formula & method & unit cell volume \\
\hline
UBe13 (NaZn13 type, Fm-3c, Z = 8, powder, 100 K, neutron diffraction) & experiment & 1077 Å³, or 9.62 Å³ per atom \\